Computed values

According to r²SCAN, beta-Li₃BN₂ has a specific heat at constant volume at 298 K of 1.68 kJ/(kg K).
At the r2SCAN + spin-orbit coupling level, Sr3SeO6 in P21/c shows a magnitude of the valence-band spin splitting of 0.00 meV, a valence-band spin-splitting strength α_v of 0.00 eV Å, a SOC-induced conduction-band spin splitting of 0.00 meV and a spin-splitting parameter α of the conduction band of 0.00 eV Å.